When Ag2F6Ge (space group P21/c) is calculated with HSE06 hybrid DFT, the calculated band gap is 4.22 eV. We ran r2SCAN meta-GGA on InIrO4 (space group I41md) and found that its field gradient Vzz (In) is 14.4 ×10²¹ V/m², its field gradient's asymmetry (In) is 0.38, its quadrupole coupling size (In) is 270 MHz and its highest NQR line (In) is 44.4 MHz. We ran r2SCAN meta-GGA on ordered Y2Se0.5Te2.5 (space group C2/m) and found that its density of states within about 0.2 eV of the Fermi level is 0.067 states/eV per atom, its shear modulus (Hill average) is 20.11 GPa, its Young's modulus (Hill average) is 50.32 GPa, its Poisson's ratio (Hill average) is 0.251, its longitudinal speed of sound in a polycrystal is 3.405 km/s and its transverse speed of sound in a polycrystal is 1.963 km/s. When Ga2HfPt (space group Cmcm) is calculated with r2SCAN meta-GGA (remark: metallic, and in good metals electrons carry most of the heat), the bulk over shear modulus is 2.56, the longitudinal sound speed is 4.37 km/s, the transverse sound speed is 2.21 km/s, the mean sound speed is 2.48 km/s, the Debye temperature is 290 K and the minimum lattice thermal conductivity is 0.75 W/(m K). We ran r2SCAN meta-GGA on Au2In4Nd (space group Pnma) and found that its unscreened plasma energy of free electrons is 3.23 eV, its least unscreened plasma energy over polarisations is 2.50 eV, its lowest plasmon is 11.75 eV, its plasmonic quality −ε1/ε2 at 633 nm is 0.05, its sunlight absorbed by an opaque piece is 36 % and its daylight through a 10 nm film is 13 %. We ran r2SCAN+SOC on n-type carriers in Br2ORb4 (space group I4/mmm) (remark: The undoped crystal's own electrons and holes change the coefficient by 10 μV/K or more up to 10¹⁸ per cm³ at 900 K, and the second set's often at heavier doping and lower temperature too. Those values hang on the gap, and on giving electrons and holes the same relaxation time. r2SCAN usually makes a gap too narrow. HSE06 gives these bands a gap of 1.70 eV) and found that its Seebeck coefficient at 300 K (doping 1e+18 per cm³) is -378 μV/K, its Seebeck coefficient at 300 K (doping 1e+19 per cm³) is -190 μV/K and its Seebeck coefficient at 300 K (doping 1e+20 per cm³) is -58 μV/K. We ran r2SCAN meta-GGA on AsAu3KNa2Sb (space group R3m) and found that its lowest optical phonon at the zone centre (negative if imaginary) is 32.10 cm⁻¹. When Cs2GeOSeS (space group C2/m) is calculated with HSE06 hybrid DFT, the calculated least direct gap is 3.61 eV and the calculated band gap with spin-orbit coupling is 3.60 eV. When Au4KP2Rb (space group I-4m2) is calculated with r2SCAN+rVV10 shifted to the HSE06 gap, the calculated onset above band gap is 0.01 eV, the onset of direct absorption at 10 per μm is 1.38 eV, the direct absorption at 589 nm is 51 per μm and the efficiency of an ideal solar cell 0.5 μm thick by direct absorption is 30.5 %. We ran r2SCAN with HSE06 band edges on V_O in KLi4NbO5 (space group P-1) (atomic position 2i: 0.42, 0.71, 0.87) and found that its emission width at 300 K (hole capture at charge +1) is 0.72 eV. We ran r2SCAN+rVV10 on BaBi2Hf (space group R-3m) and found that its mean interband ε2 from 800 to 2500 nm is 17. We ran r2SCAN+rVV10 on a (130)-oriented surface of AgBaLaSe3 (space group Cmcm) (top layer Ag, then BaSe) and found that its surface energy is 0.58 J/m². When Ge2NdPt (space group Immm) is calculated with r2SCAN meta-GGA, the electrons per atom (filled shells, Ge 4p) is 2.8 and the band centre from the Fermi level (filled shells, Ge 4p) is -3.45 eV. When Cs3EuF7 (space group Cm) is calculated with HSE06 hybrid DFT, the calculated least direct gap is 0.85 eV. When In5Rh2 (space group C2/m) is calculated with r2SCAN meta-GGA, the field gradient Vzz (Rh) is -1.20 ×10²¹ V/m² and the field gradient's asymmetry (Rh) is 0.79. When a (001)-oriented surface of CaF8Sc2 (space group I-42m) is calculated with r2SCAN meta-GGA, the surface energy is 0.65 J/m². We ran r2SCAN with HSE06 band edges on P_Ge in 4H-Ge (4f site at (1/3, 2/3, 0.16), at the chemical potential limit minimizing the defect formation energy) and found that its formation energy with Fermi level at valence band top (charge +1) is 0.24 eV, its formation energy with Fermi level at valence band top (charge 0) is 0.80 eV and its formation energy with Fermi level at valence band top (charge -1) is 1.92 eV. We ran r2SCAN meta-GGA on KHg (space group P-1) and found that its unscreened plasma energy of free electrons is 2.57 eV, its least unscreened plasma energy over polarisations is 2.03 eV, its lowest plasmon is 2.46 eV, its width of clear window above plasmon is 0.25 eV, its plasmonic quality −ε1/ε2 at 633 nm is 1.5 and its sunlight absorbed by an opaque piece is 45 %. When C2SiV4 (space group Cmcm) is calculated with r2SCAN meta-GGA, the absorption of a small sphere in water (400 to 700 nm) is 14 μm²/μm³ and the absorption of a small sphere in water (700 to 1350 nm) is 4.2 μm²/μm³. We ran r2SCAN meta-GGA on S5SnSr2 (space group P21212) and found that its electron density of states mass is 0.44 m_e, its effective density of conduction states at 300 K is 7.4e+18 per cm³, its distance to the next conduction band is 0.14 eV, its hole mass is 5.9 m_e, its hole density of states mass is 5.1 m_e and its effective density of valence states at 300 K is 2.9e+20 per cm³. We ran r2SCAN+SOC on Cs2SrBr3Cl (space group Immm) and found that its valence spin splitting is 0.00 meV, its valence spin splitting coefficient α is 0.00 eV Å, its conduction spin splitting is 0.00 meV and its conduction spin splitting coefficient α is 0.00 eV Å. We ran HSE06+SOC on CaSb2SrZn (space group Cmc21) and found that its undoped conductivity over relaxation time (c, 300 K) is 0.00041 ×10¹⁸ per Ω m s, its undoped conductivity over relaxation time (c, 600 K) is 0.054 ×10¹⁸ per Ω m s and its undoped conductivity over relaxation time (c, 900 K) is 0.34 ×10¹⁸ per Ω m s. We ran DFT (PBEsol) on zinc-blende BeSe and found that its volume is 16.9 Å³ per atom. When a-Co–Ta (84 at.% Co and 16 at.% Ta) is calculated with r2SCAN meta-GGA (remark: a learned potential made the glass; some cells are partly ordered; this method failed its lab check), the vibrational thermal conductivity at 300 K is 0.71 W/(m K). We ran r2SCAN meta-GGA on Nb6NiRu (space group Pm-3) and found that its unscreened plasma energy of free electrons is 3.42 eV, its lowest plasmon is 21.66 eV, its plasmonic quality −ε1/ε2 at 633 nm is 0.24, its sunlight absorbed by an opaque piece is 31 %, its daylight through a 10 nm film is 11 % and its mean interband ε2 from 800 to 2500 nm is 71. We ran r2SCAN meta-GGA on CoLa2MnSi6 (space group Amm2) (biaxially strained by -2.25% in the (001) plane) and found that its lowest optical phonon at the zone centre (negative if imaginary) is 108.7 cm⁻¹. We ran HSE06 hybrid DFT on Hf2S (space group P63/mmc) (remark: without LO-TO splitting) and found that its highest zone-center phonon frequency is 326 cm⁻¹. When holes in the valence band of K2NiF4-type Ca2GeO4 is calculated with r2SCAN+SOC, the highest power factor over relaxation time (300 K) is 14 ×10¹⁰ W/(m K² s), the highest power factor over relaxation time (600 K) is 31 ×10¹⁰ W/(m K² s) and the highest power factor over relaxation time (900 K) is 44 ×10¹⁰ W/(m K² s). We ran r2SCAN meta-GGA on AlLa2Rh (space group Amm2) and found that its nearest neighbours (Rh–Al) is 2.55 Å and its nearest neighbours (La–Rh) is 2.70 Å. We ran r2SCAN+rVV10 on L12 ThRh3(110)/cubic lanthanum tristannide (110) and found that its work of separation is 3.28 J/m², its shortest distance across is 2.53 Å and its contact potential is 0.0184 eV. We ran r2SCAN meta-GGA on Ca2Fe6O11 (space group R-3m) and found that its volume is 14.6 Å³ per atom. We ran r2SCAN meta-GGA on FeGe2 (space group Fm-3m) and found that its colour CIELAB (L*) is 80, its colour CIELAB (a*) is 1, its colour CIELAB (b*) is 6 and its colour CIELAB (C*) is 6.